DFT results

We ran CHGNet 0.3.0 (machine-learned potential) on B2 AuZn [Pm-3m] and found that its unit-cell volume (Z = 1) is 32.59 Å³.